Task: estimate the DFT (r2SCAN) result for MnScInS₃ (No. 63).
Answer: electron density of states mass 2.3 m_e, effective density of conduction states at 300 K 9e+19 per cm³, distance to the next conduction band of its spin 0.00 eV, hole mass 0.62 m_e, hole density of states mass 0.79 m_e and effective density of valence states at 300 K 1.7e+19 per cm³

Task: estimate the DFT (r2SCAN) result for Sc₅Rh₄Zn (No. 123).
Answer: resistivity times mean free path along worst axis 23.0 ×10⁻¹⁶ Ω m²